First-principles data

Compound & Symmetry & Functional & Interband ε$_2$ at 0.5 eV & Interband ε$_2$ at 0.75 eV & Interband ε$_2$ at 1 eV & Interband ε$_2$ at 1.25 eV & Interband ε$_2$ at 1.5 eV & Interband ε$_2$ at 2 eV \\
\hline
Ca$_5$Ni$_2$Sb & I4/mcm, #140 & r2SCAN & 34 & 31 & 24 & 15 & 11 & 12 \\
AgLa$_4$Ni$_2$ & Cmcm, #63 & r2SCAN & 102 & 73 & 49 & 28 & 20 & 13 \\
NiInGa4 & P21/m & r2SCAN & 117 & 98 & 79 & 59 & 45 & 28 \\
Pd$_2$SnTe & P$\bar{6}$m2, #187 & r2SCAN & 15 & 28 & 32 & 37 & 34 & 19 \\